DFT results

Ni6 Si1 Sn2 (No. 189) by r²SCAN → imaginary part of the interband dielectric function at 3 eV 11, imaginary part of the interband dielectric function at 5 eV 13
CaGa2As2 (P63/mmc), C on As's site by r2SCAN with HSE06 band edges → (−1/0) thermodynamic transition level above the valence band edge 0.01 eV, (−1/0) thermodynamic transition level below the conduction band edge 0.47 eV
Ag1 Cu1 Sn1 Te4 Zn1 (No. 82), Al-on-Zn substitution (Al_Zn), growth conditions giving the lowest defect formation energy by r2SCAN+rVV10 with HSE06 band edges → formation energy in the +1 charge state with the Fermi level at the valence band maximum 0.19 eV, formation energy in the 0 charge state with the Fermi level at the valence band maximum 0.62 eV
Cs2KAg3As2 (R-3m) by r2SCAN+rVV10 → heat of formation -0.4 eV per atom
B4 Ba2 Pt5 (No. 12) by r²SCAN → imaginary part of the interband dielectric function at 3 eV 12, imaginary part of the interband dielectric function at 5 eV 6.3
TiSiS (P4/nmm) by r²SCAN → titanium 3d density of states at the Fermi energy per eV per titanium atom 0.52, silicon 3p density of states at the Fermi energy per eV per silicon atom 0.056, sulfur 3p density of states at the Fermi energy per eV per sulfur atom 0.043
As1 O10 V3 (No. 115) by r2SCAN+U → tensile strain at maximum stress 12 %, ideal strength under tension parallel to c 1.20 GPa
As1 K1 Na2 O4 (No. 23), using the KAg₂AsO₄ cell parameters by GGA-PBEsol → bulk modulus 41 GPa
Hf2 S6 V1 (No. 148) by PBEsol+DMFT → largest local d moment surviving at long times in the paramagnet 1.047 μ_B, largest equal-time local magnetic moment of any d shell 1.901 μ_B, quasiparticle mass enhancement 1.956
Pb1 Sn1 Y1 (No. 63) by r²SCAN → DOS at E_F with SOC 0.48 per eV per atom
Ga4SbAs3 (P-43m) by r2SCAN+rVV10 with HSE06 band edges → p-type Fermi-level pinning energy relative to the valence band maximum -0.85 eV, n-type doping limit below the CBM -0.53 eV
Ga4 Ti11 Zn9 (No. 65) by r²SCAN → net spin moment 0.0 μB per atom